## orthorhombic Ba$_{4}$MnTaO$_{8}$ (Cmmm)
r2SCAN+U results
abs(m$_{spin}$) on Mn (SOC): 3.39 Bohr magnetons

## cubic ZnFe$_{5}$O$_{8}$ (F-43m)
DFT (r2SCAN) results
formation energy per atom: -1.64 eV atom⁻¹

## AgInTe2 (I-42d), Ho on Ag's site
hybrid DFT (HSE06) results
remark: further charges may be stable; 4f levels left out
(2+/+) charge transition level above the VBM: 0.96 eV
(2+/+) charge transition level below the CBM: 0.03 eV
(+/0) charge transition level above the VBM: 0.99 eV
(+/0) charge transition level below the CBM: 0.00 eV

## trigonal BaLa$_{2}$Co (P-3m1)
DFT (r2SCAN) results
remark: the magnetic order is undecided
net spin moment: 0.13 μB/atom